Simulation summary

We ran r2SCAN on Li2Se2O7 (Pnma) and found that its energy above the convex hull is 17 meV per atom, its cohesive energy (E_coh) is 3.73 eV/atom and its density ρ is 3.19 g/cm3.